Simulation summary

At the r²SCAN level, triclinic Sn2AgScSe4 in P-1 (P-1 order) (remark: doubtful) shows a hole mass (harmonic mean over directions) of 0.339 m_e.

According to r2SCAN+rVV10, rhombohedral Ag3Rb2CsSb2 in R-3m has a hole mass (in the ab plane) of 1.0 m_e and a hole mass (along c) of 0.52 m_e.

According to PET-OMat-S (machine-learned potential), a neutral Mo vacancy (next to 12 Fe and 4 Mo) in ScMo3Fe8 in P3m1 (36-atom cell, from the pure elements) has a formation energy of 2.92 eV.

At the r²SCAN level, triclinic Ce2Te4O11Cl2 in P-1 shows a bulk modulus of 26 GPa.

At the r²SCAN level, tetragonal AuPdLaGe2 in P4/nmm shows a resistivity times mean free path along worst axis of 22.3 ×10⁻¹⁶ Ω m².

According to r2SCAN+rVV10 with HSE06 band edges, the Ba_{i} defect in orthorhombic Bi2MgBa2 in Cmc21 (in the growth that favours it most) (remark: further charges may be stable) has a formation energy with Fermi level in mid gap of 0.92 eV.

According to r²SCAN, trigonal SnAuPdSb in P3m1 has a shear modulus of 27.5 GPa, a Young's modulus of 75.5 GPa, a Poisson ratio of 0.37, a density of 10.4 g/cm³, a hydrostatic bulk modulus of 99.7 GPa and a universal anisotropy index of 0.71.

At the r²SCAN level, monoclinic Bi2SiO5 in C2/c shows an elastic constant (C11) of 68.5 GPa, an elastic constant (C12) of 7.5 GPa, an elastic constant (C13) of 44.6 GPa, an elastic constant (C22) of 136 GPa, an elastic constant (C23) of 29.0 GPa and an elastic constant (C33) of 79.3 GPa.